Computed values

1. ordered NaCd0.5Zn1.5Al0.5Ga0.5S4 [P1], lattice parameters set to Ag2CdZn3AlGaS8 values: GGA-PBEsol static relative permittivity 7.8
2. 4H-Cu [P63/mmc]: r²SCAN Drude plasma energy ħΩ_p 9.03 eV, r.m.s. Fermi speed 11.0 ×10⁵ m/s, ρ·λ 6.72 ×10⁻¹⁶ Ω m², lowest Drude plasma frequency 8.87 eV, maximum plasma frequency 9.34 eV, ρλ product along the best axis 6.65 ×10⁻¹⁶ Ω m²; vs lab value: Cu (Fm-3m): plasma energy 8.88 eV (Drude fit to measured dielectric function)
3. Cu(001) on BaF2(111) (fluorite structure): r2SCAN+rVV10 (remark: this method failed a lab check: a work of adhesion's change between two substrates) ideal work of separation (W_sep) 0.52 J/m2, work of adhesion Wad (at most 2γ_metal) 0.52 J/m2, wetting angle θ 138 deg
4. C28H28CoN2O6 [P-1]: r2SCAN+rVV10 effective mass mn* for electrons 12° away from the a axis 2.6 m₀, electron effective mass at 20° from the c axis 5.2 m₀, effective mass of electrons (5° from the normal to the a–c plane) 30 m₀
5. Ag2Ti4O9 [C2/m], Co on Ti's site, site 4i at 0.3 0 0.61: r2SCAN with HSE06 band edges unpaired-spin count for q = +1 0.00, unpaired-spin count for q = 0 1, unpaired-spin count for q = -1 0.00, unpaired-spin count for q = -2 3
6. KICl2 (potassium iododichloride) [P63/mmc], rubidium at the potassium position, sublattice concentration 1/8: r²SCAN substitution energy E_sub -0.03 eV
7. BaRuTeO6 [P312]: r2SCAN and HSE06 ion-clamped dielectric constant 3.89, ε0 − ε∞ 6.64, refractive index n 1.97, birefringence δ 0.327, normal-incidence reflectivity from ε∞ 0.107, electronic polarizability 16.2 Å³ per formula unit
8. orthorhombic ZrO2 (110) with a cubic PrMg2 (110) overlayer: r2SCAN+rVV10 with HSE06 band edges (remark: this method failed a lab check: a barrier's change between two metals on one substrate; 4f levels left out) n-type barrier height 1.01 eV, p-type barrier height 4.49 eV
9. ordered Ga0.75Al0.25P [I-42m], hydrogen interstitial (H_{i}), optimal growth conditions for forming the defect: r2SCAN with HSE06 band edges defect formation energy ΔHD,q (q = +1, EF = EV) 1.02 eV, defect formation energy ΔHD,q (q = -1, EF = EV) 3.55 eV
10. CuAuZn5 [Imma]: r²SCAN electric field gradient Vzz at Cu 1.15 ×10²¹ V/m², Cu quadrupolar coupling magnitude 6.14 MHz, highest pure quadrupole resonance frequency of copper 3.07 MHz
11. (NH4)2SrFe(CN)6·2H2O [C2/c]: r2SCAN+rVV10 O–H nearest-neighbor distance 0.97 Å, N–H nearest-neighbor distance 1.03 Å, C–N nearest-neighbor distance 1.17 Å, Fe–C nearest-neighbor distance 1.87 Å, Sr–O nearest-neighbor distance 2.62 Å
12. Tl(0001) on N-ended TaN(0001) (tungsten carbide structure): r2SCAN+rVV10 ideal work of separation (W_sep) 1.58 J/m2, work of adhesion Wad (at most 2γ_metal) 0.938 J/m2, wetting angle θ 0 deg, equilibrium interfacial distance d0 2.11 Å